[r²SCAN] Ti2Ta2Pt (I4/mmm, tetragonal): PDOS(EF) of titanium 3d orbitals per eV per atom of Ti = 0.79, PDOS(EF) of tantalum 5d orbitals per eV per atom of Ta = 0.82, PDOS(EF) of platinum 5d orbitals per eV per atom of Pt = 0.19
[r2SCAN+rVV10] vanadium diselenide (VSe2) (R3m, rhombohedral): hull distance = 5 meV atom⁻¹, energy of cohesion = 4.30 eV per atom, density = 5.63 g cm⁻³
[r²SCAN] CaSc4Ir5 (P4/mmm, tetragonal): D(EF) with spin-orbit interaction = 0.25 per eV per atom, cohesive energy with SOC = 5.93 eV per atom
[r2SCAN shifted to the HSE06 gap] PbAl2O5 (Cmcm, orthorhombic): direct absorption onset at α = 1 μm⁻¹ = 3.44 eV, calculated absorption threshold measured from the band-gap energy = 0.51 eV, direct absorption onset at α = 10 μm⁻¹ = 3.74 eV, linear absorption coefficient (direct transitions, 589 nm) = 0.00 per μm, ideal solar conversion efficiency of a 0.5 micron thick PV cell without phonon-assisted absorption = 1.4 %
[r²SCAN] Nb10Ge7 (P-3m1, trigonal): PDOS(EF) of niobium 4d orbitals per eV per atom of Nb = 0.65, PDOS(EF) of germanium 4s orbitals per eV per atom of Ge = 0.007, PDOS(EF) of germanium 4p orbitals per eV per atom of Ge = 0.081
[r2SCAN+U] Tl2PuTa3O12 (R-3m, rhombohedral): hull distance = 142 meV atom⁻¹, density = 7.87 g cm⁻³
[r2SCAN+rVV10] hexagonal LaCu2 (10-10) with a tetragonal tin (110) overlayer, fit 4: work of separation W_sep = 2.36 J/m², shortest nearest-neighbor distance across the interface = 2.60 Å, interfacial contact potential = 0.410 eV
[r²SCAN] Ta15W (Pm-3m, cubic), vanadium-for-tantalum substitution (site 1 of 4), 1/30 substitution: lattice parameter a = 6.575 Å, mean distance between the dopant and its 8 nearest neighbours = 2.834 Å, change in cell volume per atom = -0.773 %
[r²SCAN] Sr2LuNbO6 (P21/c, monoclinic): static dielectric constant κ = 31.5
[r²SCAN] TiPd3Zn2 (P4/mmm, tetragonal): mean atoms-in-molecules (AIM) charge on Ti = 1.34 e, mean atoms-in-molecules (AIM) charge on Pd = -0.74 e, mean atoms-in-molecules (AIM) charge on Zn = 0.44 e
[r2SCAN+U+rVV10] HgVCl3 (P-1, triclinic): DOS at EF = 0.40 per eV per atom
[DFT-LDA] Ti2InGa (P4/mmm): calculated band gap = 0.00 eV